First-principles data

trigonal copper(I) telluride (space group #164) by r²SCAN → unit cell volume 117.7 Å³, number of atoms in the cell 6
tetragonal lithium aluminum telluride (space group #140) by LDA → unit cell volume 404.3 Å³, number of formula units Z 4, volume per atom 25.27 Å³
Li5(PO4)F2 (space group Amm2) by r²SCAN → unit cell volume (24 atoms) 217.4 Å³, volume per atom 9.060 Å³
hexagonal Sn3Mg6Ba2 (space group #189) by r²SCAN → unit cell volume 327.5 Å³, number of atoms in the cell 11
rhombohedral NbCuN2 (space group #166) by r²SCAN → unit cell volume (hexagonal axes) 148.6 Å³, number of atoms in the cell 12, volume per atom 12.38 Å³
Sr3SnO (space group R-3m) by r2SCAN+rVV10 → unit cell volume (hexagonal axes) 1228 Å³, number of atoms in the cell 45
hexagonal AlPtSr (space group #189) by HSE12s → unit cell volume 196.8 Å³, number of formula units Z 3
SnO2 (space group P3221) by MACE-MPA-0 (machine-learned potential) → unit cell volume (9 atoms) 174.2 Å³, volume per atom 19.35 Å³
VW7N8 (space group P3m1) by PET-MAD-S 1.6 (machine-learned potential) → unit cell volume 159.3 Å³, number of atoms in the cell 16, volume per atom 9.956 Å³
tetragonal In3P2N (space group #119) by PET-OMAD-S (machine-learned potential) → unit cell volume (Z = 2) 260.3 Å³, volume per atom 21.69 Å³
monoclinic Y4Te3S4 (space group #12) by GGA-PBEsol → unit cell volume 587.0 Å³, number of formula units Z 2
orthorhombic ordered HgSi0.25Ge0.75 (space group #25) by r²SCAN → unit cell volume (8 atoms) 216.2 Å³, volume per atom 27.03 Å³